Calculated properties

Q: What does r²SCAN give for orthorhombic Ga2CuPt2Tb in Cmmm (remark: 4f moments left out)?
A: The total magnetic moment is 0.00 μB per formula unit.

Task: estimate the HSE result for hexagonal Mn3Zn2O8 in P6_3mc (remark: the magnetic order is undecided).
Answer: total spin moment per formula unit 9.00 μB

Q: What does r2SCAN+U give for MoF3 in Cmcm?
A: The net magnetic moment is 0.00 μB/formula unit.

Task: estimate the r2SCANh result for GdCu18In9Ga8O36 in P-3m1 (remark: the magnetic order is undecided).
Answer: net magnetic moment 7.00 μB/formula unit

Task: estimate the r2SCAN+U result for monoclinic Pu2F5 in C2/c.
Answer: total spin moment 0.00 μB/formula unit

Task: estimate the r²SCAN result for rhombohedral IrRu3Te8 in R-3.
Answer: total magnetic moment 0.00 μB per formula unit

Q: What does GGA-PBEsol give for cubic RhTa3 in Pm-3n?
A: The total magnetic moment is 0.00 μB per formula unit.

Q: What does r²SCAN give for orthorhombic CoFeB2 in Pmc2_1 (remark: the magnetic order is undecided)?
A: The total magnetic moment per formula unit is 0.00 μB.